rock salt NaI by GW (G0W0 from PBE) -> calculated lowest direct bandgap 5.810 eV; vs lab value: band gap 5.8 eV